DFT results

## trigonal iron thiogallate
r2SCAN+rVV10 results
energy offset ΔE to the next same-spin valence band: 0.00 eV

## Gd(OH)Se in P21/m
DFT (r2SCAN) results
⟨V_Bader⟩(Gd): 16.3 Å³
⟨V_Bader⟩(O): 14.9 Å³
⟨V_Bader⟩(H): 2.6 Å³
⟨V_Bader⟩(Se): 35.7 Å³

## Ga2Al2B3As7 in R3m, +3% biaxial strain in the (0001) plane
DFT (PBEsol) results
strain energy per atom: 18.41 meV/atom
mean biaxial stress (tension positive): 4.993 GPa

## 4H-Ge in P63/mmc, +2% uniaxial strain along [0001]
HSEsol results
calculated Eg (direct): 0.483 eV

## G-phase Ta6Co16Si7
DFT (r2SCAN) results
remark: the magnetic order is undecided
max. atomic moment: 1.11 μ_B
spontaneous magnetization: 0.00 T
absolute spin polarisation at the Fermi level: 0.00 %
E(lowest non-FM order) − E(FM): -9 meV per magnetic atom

## TlLiZnS2 in I-4m2
AM05 results
bulk modulus B0: 40 GPa

## RePt2SSe5 in P3m1
DFT (LDA) results
electronic DOS in a window of about ±0.2 eV centered on the Fermi energy: 0.467 states/eV per atom
degree of spin polarisation around EF: 43.74 %
largest atomic spin magnetic moment: 0.912 μ_B

## Ag2CdSiSe3Te in Cm
DD-PBE0 results
calculated Eg (direct): 1.125 eV